r²SCAN+rVV10 gives HoUSe4 in C2/m a shortest U–Se bond length of 2.72 Å and a shortest Ho–Se bond length of 2.84 Å.
r²SCAN predicts that O12Rb2RhTe3 in R-3m, rhombohedral has a shortest Te–O bond length of 1.89 Å, a shortest Rh–O bond length of 1.97 Å and a shortest Rb–O bond length of 3.00 Å.
r²SCAN gives Y4AsP3 in Cmmm a shortest Y–P bond length of 2.84 Å and a shortest Y–As bond length of 2.88 Å.
r²SCAN+rVV10 predicts that BiCuTe2 in P2/m, monoclinic has a shortest Cu–Te bond length of 2.57 Å and a shortest Bi–Te bond length of 3.12 Å.